First-principles data

At the r2SCAN level, monoclinic Ba₂EuRuO₆ in C2/m shows a cell volume per atom of 15 Å³ per atom.
At the r2SCAN+U level, Rb2BaFeO4 in I-4 shows a maximum integrated spin magnetization within an atomic sphere of 3.07 μB.
At the r2SCAN level, rhombohedral CaPdF₆ in R3̄ (remark: without LO-TO splitting) shows a highest Γ-point phonon frequency of 593 1/cm.
At the r2SCAN level, tetragonal Y₄TaN₅ in I4 shows a total magnetic moment per atom of 0.0 μB per atom.
At the HSE06 level, rhombohedral LiMn₃Br₈ in R3̄m shows a calculated single-spin-channel band gap of 4.54 eV.
According to r2SCAN+rVV10 shifted to the HSE06 gap, RbNbS3 in Cmc21 has a calculated absorption onset energy minus bandgap of 0.53 eV, an E_onset (direct absorption, α = 10/μm) of 2.27 eV, an absorption coefficient at 589 nm from direct transitions of 6.4 per μm and a theoretical maximum power conversion efficiency of a 0.5 μm thick solar cell from direct absorption of 17.4 %.
According to r2SCAN+rVV10, the (101̄1) facet of hexagonal potassium phosphide in P6₃/mmc (top layer K, then 2 K) has a calculated surface band gap of 0.29 eV.
According to r2SCAN+rVV10, the tetragonal Cu₂WS₄(001)/trigonal CaSb₂O₆(101̄2) interface has an interfacial work of separation of 0.32 J/m2, a smallest cross-interface atomic separation of 2.90 Å and a dipole-induced potential shift at the interface of -0.72 eV.